Computed values

r²SCAN predicts that beta-cryolite (sodium aluminum hexafluoride) (space group Immm, No. 71) has a hole eff. mass (c direction) of 3.7 m_e, a hole eff. mass (a direction) of 5.0 m_e and a hole effective mass along [010] of 6.3 m_e.
r²SCAN gives Na₃Fe₂Se₄ (space group Pnma, No. 62) a hole effective mass along [010] of 2.4 m_e, a hole eff. mass (a direction) of 10 m_e and a hole eff. mass (c direction) of 22 m_e.
r²SCAN+rVV10 predicts that HfGe₂F₈ (space group C2/m, No. 12) has a hole effective mass at 2 degrees from the crystallographic c direction of 2.5 m_e, a hole effective mass along [010] of 2.6 m_e and a hole effective mass at 2° from the normal to the bc plane of 2.8 m_e.
r²SCAN+rVV10 gives TlLaI (space group R3̄m, No. 166) an in-plane (ab) hole effective mass of 0.56 m_e and a hole eff. mass (c direction) of 4.0 m_e.
r²SCAN+U+rVV10 predicts that Be₂CoBr₆ (space group C2/c, No. 15) has a mh* (⊥ bc plane) of 2.3 m_e, a hole effective mass along [010] of 3.8 m_e and a hole eff. mass (c direction) of 14 m_e.
r²SCAN+U+rVV10 predicts that CsYMnCl₆ (space group P312, No. 149) has an in-plane (ab) hole effective mass of 10 m_e and a hole eff. mass (c direction) of 17 m_e.
r²SCAN gives Sc₃GaS₆ (space group Cmc2₁, No. 36) a hole eff. mass (a direction) of 0.30 m_e, a hole eff. mass (c direction) of 1.4 m_e and a hole effective mass along [010] of 6.0 m_e.
r²SCAN+U predicts that vanadium(IV) oxide (VO₂) (space group Pbca, No. 61) has a hole eff. mass (c direction) of 1.1 m_e, a hole eff. mass (a direction) of 3.5 m_e and a hole effective mass along [010] of 4.9 m_e.